Simulation summary

| Crystal | Symmetry | Theory | Result |
|---|---|---|---|
| Ir1 Mn1 Si2 | C2/m | DFT-HSE06 | volume of the conventional unit cell (Z = 2) 93.71 Å³ |
| S1 Ti1 | P4/nmm | DFT-r2SCAN | volume of the conventional unit cell 64.90 Å³; number of formula units Z 2 |